r2SCAN, quasi-harmonic to first order, at constant pressure, with the electrons' part, if any run on monoclinic Sc2Ti2N3 (No. 12) finished: r2SCAN isobaric heat capacity at 300 K = 135.8 J/(mol K)
r2SCAN, quasi-harmonic to first order, at constant pressure, with the electrons' part, if any run on Ta2GaC MAX phase (No. 194) finished: r2SCAN isobaric heat capacity at 300 K = 85.2 J/(mol K)
r2SCAN+rVV10, quasi-harmonic to first order, at constant pressure, with the electrons' part, if any run on B3 MgS finished: r2SCAN isobaric heat capacity at 300 K = 43.8 J/(mol K); vs expt.: MgS (Fm-3m): heat capacity = 45.6 J/(mol K) (298 K)
r2SCAN, quasi-harmonic to first order, at constant pressure, with the electrons' part, if any run on GaAl2P3 (Cc) finished: r2SCAN isobaric heat capacity at 300 K = 126.0 J/(mol K)
r2SCAN, quasi-harmonic to first order, at constant pressure, with the electrons' part, if any run on cubic PON (No. 217) finished: r2SCAN isobaric heat capacity at 300 K = 41.7 J/(mol K)
r2SCAN, quasi-harmonic to first order, at constant pressure, with the electrons' part, if any run on orthorhombic ScGe3 (No. 63) finished: r2SCAN isobaric heat capacity at 300 K = 97.6 J/(mol K)
r2SCAN, quasi-harmonic to first order, at constant pressure, with the electrons' part, if any run on AgCu2PSe4 (I-42m) finished: r2SCAN isobaric heat capacity at 300 K = 189.6 J/(mol K)
r2SCAN, quasi-harmonic to first order, at constant pressure, with the electrons' part, if any run on hexagonal HgTi3N2 (No. 194) finished: r2SCAN isobaric heat capacity at 300 K = 123.0 J/(mol K)